{"formula": "cubic ThTe(100) on orthorhombic SrBi2Ta2O9(100)", "xc": "r2SCAN+rVV10", "remark": "this method failed a lab check: work of separation", "work of separation [J/m2]": 5.13}
{"formula": "cubic YPt3(110) on orthorhombic ThS2(011)", "xc": "r2SCAN+rVV10", "remark": "this method failed a lab check: work of separation", "work of separation [J/m2]": 2.36}
{"formula": "R-3m Y2C(0001) on Fm-3m YH2(111)", "xc": "r2SCAN+rVV10", "work of separation [J/m2]": 1.67, "minimum distance across the interface d_min [angstrom]": 2.30, "contact potential difference (CPD) [eV]": 1.05}
{"formula": "hexagonal Er(0001) on cubic LaMg3(110), lattice match 3", "xc": "r2SCAN+rVV10", "work of separation [J/m2]": 2.05, "minimum distance across the interface d_min [angstrom]": 3.14, "contact potential difference (CPD) [eV]": -0.147}
{"formula": "cubic YPt2(110) on cubic K(110)", "xc": "r2SCAN+rVV10", "work of separation [J/m2]": 1.21, "minimum distance across the interface d_min [angstrom]": 3.33, "contact potential difference (CPD) [eV]": 2.14}
{"formula": "Pm-3n Nb3Te(110) on Pnma Ru2Si(010)", "xc": "r2SCAN+rVV10", "work of separation [J/m2]": 5.13, "minimum distance across the interface d_min [angstrom]": 2.56, "contact potential difference (CPD) [eV]": -1.27}
{"formula": "Ru(0001) on TaC(001) (rock salt structure)", "xc": "r2SCAN+rVV10", "work of separation [J/m2]": 3.94, "Wad (capped at 2γ_metal) [J/m2]": 3.94, "contact angle [deg]": 78, "interfacial separation [angstrom]": 2.18}
{"formula": "cubic PbSe(110) on monoclinic CuNbO3(110)", "xc": "r2SCAN+rVV10", "work of separation [J/m2]": 0.66, "minimum distance across the interface d_min [angstrom]": 2.29, "interface dipole barrier [eV]": -1.18}
{"formula": "Mo(110)/Si-terminated Ti3SiC2(0001)", "xc": "r2SCAN+rVV10", "work of separation [J/m2]": 4.85, "Wad (capped at 2γ_metal) [J/m2]": 4.85, "contact angle [deg]": 64.0, "interfacial separation [angstrom]": 2.01}
{"formula": "tetragonal Ba4Sb2O(101) on orthorhombic Si2N2O(110)", "xc": "r2SCAN+rVV10", "work of separation [J/m2]": 2.31, "minimum distance across the interface d_min [angstrom]": 1.60, "interface dipole barrier [eV]": -2.89}
{"formula": "orthorhombic SrSn(010) on cubic K2O(111)", "xc": "r2SCAN+rVV10", "remark": "this method failed a lab check: work of separation", "work of separation [J/m2]": 0.43}
{"formula": "Pm-3m TmIn3(100) on P42/mnm CoGa3(100)", "xc": "r2SCAN+rVV10", "work of separation [J/m2]": 2.19, "minimum distance across the interface d_min [angstrom]": 2.64, "contact potential difference (CPD) [eV]": -0.664}
{"formula": "tetragonal CoPt(001) on triclinic HfZrO4(001) [baddeleyite (001)]", "xc": "r2SCAN+rVV10", "remark": "this method failed a lab check: work of separation", "work of separation [J/m2]": 1.89}
{"formula": "orthorhombic Sr2Sn(101) on TiO2(101) (P42/mnm), lattice match 2", "xc": "r2SCAN+rVV10", "work of separation [J/m2]": 1.59, "minimum distance across the interface d_min [angstrom]": 2.27, "interface dipole barrier [eV]": -1.71}
{"formula": "trigonal PtSe2(0001) on tetragonal Cu2ZnGeS4(110)", "xc": "r2SCAN+rVV10", "remark": "this method failed a lab check: work of separation", "work of separation [J/m2]": 0.33}
{"formula": "P63/mmc Ti2AlN(0001) on P63/mmc Mg(0001)", "xc": "r2SCAN+rVV10", "work of separation [J/m2]": 2.65, "minimum distance across the interface d_min [angstrom]": 2.78, "contact potential difference (CPD) [eV]": 1.03}
{"formula": "Ta(110) on RuO2(110) (rutile structure)", "xc": "r2SCAN+rVV10", "remark": "this method failed its lab check", "work of separation [J/m2]": 4.85, "Wad (capped at 2γ_metal) [J/m2]": 4.85, "contact angle [deg]": 46}
{"formula": "Pm-3m MgAg(110) on Pm-3m ThRh3(110)", "xc": "r2SCAN+rVV10", "work of separation [J/m2]": 3.17, "minimum distance across the interface d_min [angstrom]": 2.56, "contact potential difference (CPD) [eV]": -0.23}
{"formula": "R-3c Ba3W2O9(01-12) on P-3m1 Mg3Nb6O11(11-20)", "xc": "r2SCAN+rVV10", "work of separation [J/m2]": 1.95, "minimum distance across the interface d_min [angstrom]": 2.02, "interface dipole barrier [eV]": -0.554}
{"formula": "cubic CoSi2(110) on cubic ScAs(100), lattice match 2", "xc": "r2SCAN+rVV10", "work of separation [J/m2]": 1.70, "minimum distance across the interface d_min [angstrom]": 2.46, "contact potential difference (CPD) [eV]": 0.664}
{"formula": "Fddd TiSi2(010) on Pnma SrCaGe(001)", "xc": "r2SCAN+rVV10", "remark": "this method failed a lab check: work of separation", "work of separation [J/m2]": 1.74}
{"formula": "monoclinic NbAs2(001) on cubic Cu3NbS4(110)", "xc": "r2SCAN+rVV10", "remark": "this method failed a lab check: work of separation", "work of separation [J/m2]": 1.76}
{"formula": "Fm-3m TiC(100) on Fm-3m Ni(100)", "xc": "r2SCAN+rVV10", "work of separation [J/m2]": 3.57, "minimum distance across the interface d_min [angstrom]": 1.97, "contact potential difference (CPD) [eV]": -0.43}
{"formula": "cubic Al(100) on monoclinic Lu2SiO5(10-1)", "xc": "r2SCAN+rVV10", "remark": "this method failed a lab check: work of separation", "work of separation [J/m2]": 0.755}